First-principles data

Task: estimate the r2SCAN+rVV10 result for P63/mmc Dy(0001) on P-3m1 SrMg2Sb2(0001), fit 2.
Answer: shortest film–substrate distance 3.02 Å and interfacial dipole shift 0.601 eV

Q: What does r2SCAN meta-GGA give for La₃NiIr₂Zn₃ (P6̄2m, no. 189)?
A: The bandgap calculated with spin–orbit coupling (SOC) is 0.00 eV.

Task: estimate the r2SCAN+U result for FeGa₂GeO₆ (C2/c, no. 15).
Answer: elastic constant C46 14.7 GPa

Task: estimate the r2SCAN meta-GGA result for Pt₅Cu₂Ga (Pbam, no. 55).
Answer: ħω_p 4.07 eV, root mean square (RMS) electron velocity on the Fermi surface 4.03 ×10⁵ m/s, ρ_0 × λ 13.4 ×10⁻¹⁶ Ω m², lowest free-carrier plasma energy 3.39 eV, highest plasma frequency ω_p in any direction 4.39 eV and resistivity–mean free path product along the best axis 11.5 ×10⁻¹⁶ Ω m²

Task: estimate the r2SCAN meta-GGA result for Cs3RbRhO4 (Cm).
Answer: calculated bandgap energy 1.03 eV

Task: estimate the r2SCAN shifted to the HSE06 gap result for La₂CrO₂Se₂ (P1̄, no. 2).
Answer: refractive index n (λ → ∞) 2.48, high-frequency relative permittivity 6.15, real part of the complex refractive index at 589 nm 2.73, static electronic birefringence 0.236, optical anisotropy Δn (589 nm) 0.515 and energy at which direct absorption first reaches 1 per micrometre 2.20 eV

Q: What does HSE06 hybrid DFT give for NH₄Au(SCN)₂ (C2/c, no. 15)?
A: The calculated smallest valence-to-conduction band separation at the same k-point is 3.51 eV, the bandgap calculated with spin–orbit coupling (SOC) is 3.31 eV and the calculated min. direct gap (incl. SOC) is 3.31 eV.

Task: estimate the r2SCAN meta-GGA result for Sc₆Ru₅Zn (Immm, no. 71).
Answer: volume-normalised absorption cross-section of a small spherical particle in water over 400–700 nm 16 μm²/μm³ and volume-normalised absorption cross-section of a small spherical particle in water over 700–1350 nm 6.6 μm²/μm³